- Sc$_3$RhGa$_5$ (Amm2, no. 38): DFT (r2SCAN) energy above hull 63 meV/atom, cohesive energy 4.27 eV/atom, states at Fermi level 0.35 per eV per atom, unenhanced Sommerfeld coefficient 7.47 mJ/(mol K²), density 6.22 g/cm³
- amorphous Ge29In14Se40Te17: r2SCAN+rVV10 (remark: a learned potential made the glass) vibrational entropy at 300 K 5.15 k_B per atom, zero-point energy 23.8 meV/atom
- CaCo$_2$RhSi$_2$ (Imma, no. 74): DFT (r2SCAN) energy above hull 50 meV/atom, cohesive energy 5.00 eV/atom, states at Fermi level 0.48 per eV per atom, unenhanced Sommerfeld coefficient 6.72 mJ/(mol K²), density 6.17 g/cm³
- Zr$_4$MoCu$_3$ (P4/mmm, no. 123): DFT (r2SCAN) energy above hull 55 meV/atom, cohesive energy 5.11 eV/atom, states at Fermi level 0.67 per eV per atom, unenhanced Sommerfeld coefficient 12.72 mJ/(mol K²), density 7.63 g/cm³
- Sc$_2$Ga$_3$Sn$_3$ (Pmmm, no. 47): DFT (r2SCAN) energy above hull 109 meV/atom, cohesive energy 3.63 eV/atom, states at Fermi level 0.42 per eV per atom, unenhanced Sommerfeld coefficient 8.00 mJ/(mol K²), density 6.54 g/cm³, formation energy with spin-orbit coupling -0.331 eV/atom
- ZrNiCuSi$_2$ (I$\bar{4}$m2, no. 119), (100) surface, 5.6 Å film: PBEsol+DMFT electronic heat capacity coefficient γ 15.860 mJ/(mol K²)
- Y6P3Se2S (C2/m): DFT (r2SCAN) energy above hull 4 meV/atom, cohesive energy 5.65 eV/atom, states at Fermi level 0.33 per eV per atom, unenhanced Sommerfeld coefficient 9.2 mJ/(mol K²), density 4.91 g/cm³
- W$_2$CuP$_3$ (C2/m, no. 12): DFT (r2SCAN) energy above hull 63 meV/atom, cohesive energy 5.29 eV/atom, states at Fermi level 0.34 per eV per atom, unenhanced Sommerfeld coefficient 4.86 mJ/(mol K²), density 10.07 g/cm³, formation energy with spin-orbit coupling -0.270 eV/atom
- MoRh$_7$ (Fm$\bar{3}$m, no. 225): DFT (r2SCAN) energy above hull 56 meV/atom, cohesive energy 5.56 eV/atom, states at Fermi level 1.01 per eV per atom, unenhanced Sommerfeld coefficient 19.12 mJ/(mol K²), density 12.2 g/cm³
- YPd8 (I4/mmm): DFT (r2SCAN) energy above hull 3 meV/atom, cohesive energy 4.50 eV/atom, states at Fermi level 1.05 per eV per atom, unenhanced Sommerfeld coefficient 22.23 mJ/(mol K²), density 10.89 g/cm³
- CuInO(AsO$_4$) (Pnma, no. 62): PET-OMat, harmonic, on a structure that the potential relaxed and DFT didn't ratio of the lowest phonon gap's upper edge to its lower (1 if there is no gap) by a learned potential 1.03, zero-point energy by a learned potential 63.9 meV per atom, vibrational entropy at 298 K by a learned potential 180.0 J/(mol K)
- NiCu$_3$ (Pm$\bar{3}$m, no. 221): DFT (r2SCAN) isochoric heat capacity (50 K) 19.2 J/(mol K), isochoric heat capacity (100 K) 57.6 J/(mol K), isochoric heat capacity (200 K) 85.6 J/(mol K), isochoric heat capacity (298 K) 92.8 J/(mol K), isochoric heat capacity (600 K) 98.0 J/(mol K), isochoric heat capacity (1000 K) 99.2 J/(mol K)
- La$_3$Mg$_2$Ni$_4$ (C2/m, no. 12): DFT (r2SCAN) energy above hull 52 meV/atom, cohesive energy 3.95 eV/atom, states at Fermi level 0.53 per eV per atom, unenhanced Sommerfeld coefficient 11.34 mJ/(mol K²), density 6.08 g/cm³
- Hf4AlSnC2 (P-6m2): DFT (r2SCAN) energy above hull 25 meV/atom, cohesive energy 6.75 eV/atom, states at Fermi level 0.31 per eV per atom, unenhanced Sommerfeld coefficient 5.76 mJ/(mol K²), density 10.84 g/cm³, formation energy with spin-orbit coupling -0.807 eV/atom
- LiSrFeF$_6$ (P2$_1$/c, no. 14): r2SCAN+U vibrational entropy (50 K) 17.1 J/(mol K), vibrational entropy (100 K) 60.3 J/(mol K), vibrational entropy (200 K) 149.4 J/(mol K), vibrational entropy (298 K) 220.5 J/(mol K), vibrational entropy (600 K) 363.6 J/(mol K), vibrational entropy (1000 K) 475.2 J/(mol K)
- Ce$_2$Th$_3$PuP$_6$ (C2/m, no. 12): DFT (r2SCAN) energy above hull 13 meV/atom, cohesive energy 5.84 eV/atom, states at Fermi level 0.75 per eV per atom, unenhanced Sommerfeld coefficient 21.2 mJ/(mol K²), density 7.66 g/cm³, formation energy with spin-orbit coupling -1.727 eV/atom
- Ti$_2$GeN (R$\bar{3}$m, no. 166): PBEsol+DMFT electronic heat capacity coefficient γ 6.492 mJ/(mol K²)
- Co$_5$Pd$_3$ (Pmm2, no. 25): PBEsol+DMFT electronic heat capacity coefficient γ 210.88 mJ/(mol K²)
- Y$_2$MgRu$_2$ (Immm, no. 71): DFT (r2SCAN) energy above hull 20 meV/atom, cohesive energy 4.77 eV/atom, states at Fermi level 0.69 per eV per atom, unenhanced Sommerfeld coefficient 8.10 mJ/(mol K²), density 6.36 g/cm³
- SrPd3As2 (C2/m): DFT (r2SCAN) energy above hull 46 meV/atom, cohesive energy 4.04 eV/atom, states at Fermi level 0.47 per eV per atom, unenhanced Sommerfeld coefficient 6.66 mJ/(mol K²), density 8.06 g/cm³
- Ba$_8$ZnIn$_2$ (C2/m, no. 12): DFT (r2SCAN) energy above hull 13 meV/atom, cohesive energy 2.33 eV/atom, states at Fermi level 0.60 per eV per atom, unenhanced Sommerfeld coefficient 15.5 mJ/(mol K²), density 4.57 g/cm³
- ScTiN (Pnma, no. 62): DFT (r2SCAN) energy above hull 106 meV/atom, cohesive energy 5.86 eV/atom, states at Fermi level 0.51 per eV per atom, unenhanced Sommerfeld coefficient 3.57 mJ/(mol K²), density 4.15 g/cm³
- Ru$_4$Al$_3$B$_2$ (P4/mmm, no. 123): DFT (r2SCAN) energy above hull 0.0 meV/atom, cohesive energy 6.01 eV/atom, states at Fermi level 0.25 per eV per atom, unenhanced Sommerfeld coefficient 5.22 mJ/(mol K²), density 7.99 g/cm³
- B$_5$N$_3$As$_2$ (Imm2, no. 44): DFT-PBEsol lowest optical phonon at the zone centre (negative if imaginary) 178.7 cm⁻¹, mean linear thermal expansion coefficient at 300 K 4.311 10⁻⁶/K, mean Grüneisen parameter at 300 K 1.026, heat capacity at constant pressure at 300 K 135.9 J/(mol K), entropy at 298.15 K 94.34 J/(mol K)
- VMoN (Imma, no. 74), on the lattice of TiMoN: PBEsol+DMFT electronic heat capacity coefficient γ 5.367 mJ/(mol K²)
- Pd$_4$PtBi (C2/m, no. 12): DFT (r2SCAN) energy above hull 13 meV/atom, cohesive energy 4.23 eV/atom, states at Fermi level 0.52 per eV per atom, unenhanced Sommerfeld coefficient 7.38 mJ/(mol K²), density 13.96 g/cm³, formation energy with spin-orbit coupling -0.116 eV/atom
- Sr$_3$VO$_5$ (P4/ncc, no. 130): PET-OMat, harmonic, on a structure that the potential relaxed and DFT didn't ratio of the lowest phonon gap's upper edge to its lower (1 if there is no gap) by a learned potential 1.53, zero-point energy by a learned potential 49.7 meV per atom, vibrational entropy at 298 K by a learned potential 241.2 J/(mol K)
- Sr2Mg2Ni15 (R-3m): DFT (r2SCAN) energy above hull 56 meV/atom, cohesive energy 4.05 eV/atom, states at Fermi level 0.96 per eV per atom, unenhanced Sommerfeld coefficient 42.8 mJ/(mol K²), density 7.23 g/cm³
- Pt$_8$Si (I4/mmm, no. 139): DFT (r2SCAN) energy above hull 113 meV/atom, cohesive energy 5.72 eV/atom, states at Fermi level 1.06 per eV per atom, unenhanced Sommerfeld coefficient 22.41 mJ/(mol K²), density 19.64 g/cm³, formation energy with spin-orbit coupling -0.143 eV/atom
- Pd3ZnSb (P21/m): DFT (r2SCAN) energy above hull 77 meV/atom, cohesive energy 3.69 eV/atom, states at Fermi level 0.38 per eV per atom, unenhanced Sommerfeld coefficient 4.45 mJ/(mol K²), density 10.51 g/cm³, formation energy with spin-orbit coupling -0.422 eV/atom
- La$_9$YSn$_2$ (P4/mmm, no. 123): DFT (r2SCAN) energy above hull 35 meV/atom, cohesive energy 4.18 eV/atom, states at Fermi level 1.11 per eV per atom, unenhanced Sommerfeld coefficient 31.3 mJ/(mol K²), density 6.45 g/cm³, formation energy with spin-orbit coupling -0.343 eV/atom
- Zr$_2$CO (R$\bar{3}$m, no. 166): DFT (r2SCAN) energy above hull 27 meV/atom, cohesive energy 7.43 eV/atom, states at Fermi level 0.26 per eV per atom, unenhanced Sommerfeld coefficient 2.44 mJ/(mol K²), density 6.90 g/cm³